Compound & Space group & System & Functional & Binding energy E$_b$ of the lowest-energy direct exciton [eV] & E$_{opt}$ (first bright exciton) [eV] & Refractive index n at 589 nm with electron-hole interaction \\
\hline
KMnCl3 & Pm-3m & at 1 GPa & HSE06+BSE & 1.161 & 4.440 & 1.810 \\